DFT results

[r²SCAN] Cr2H2F3 [#15]: volume of the conventional unit cell (28 atoms) = 286.7 Å³
[HSE] Al4NAs3 [#25]: volume of the conventional unit cell = 151.9 Å³, number of atoms in the cell = 8
[PBEsol+D3] RbMgAs3O6 [R3]: volume of the conventional unit cell (hexagonal axes) = 574.5 Å³, number of formula units Z = 3, volume per atom = 17.41 Å³
[r²SCAN] InKTe2 [#140]: volume of the conventional unit cell = 563.4 Å³, number of formula units Z = 4
[SevenNet-l3i5 (machine-learned potential)] WTeMo2O12 [#107]: volume of the conventional unit cell (32 atoms) = 458.5 Å³, volume per atom = 14.33 Å³
[PBE+U] Fe2NiO4 [#160]: volume of the conventional unit cell (hexagonal axes, 42 atoms) = 462.4 Å³
[r2SCANh] VRhO4 [#4]: volume of the conventional unit cell = 120.8 Å³, number of atoms in the cell = 12, volume per atom = 10.07 Å³
[DFT-LDA] Mg2AgAlS4 [I-42m]: volume of the conventional unit cell = 335.2 Å³, number of atoms in the cell = 16
[rVV10] Ga2In2Te3Se3 [#8]: volume of the conventional unit cell (20 atoms) = 600.5 Å³
[SevenNet-0 (machine-learned potential)] Pt4Rh3Cr2 [#12] (remark: not the ground state): volume of the conventional unit cell = 261.7 Å³, number of formula units Z = 2
[HSE] V8AgCa7O16 [#5]: volume of the conventional unit cell = 737.3 Å³, number of formula units Z = 2, volume per atom = 11.52 Å³
[PET-OMAD-S (machine-learned potential)] Zn2MgN2 [#164]: volume of the conventional unit cell = 53.91 Å³, number of atoms in the cell = 5, volume per atom = 10.78 Å³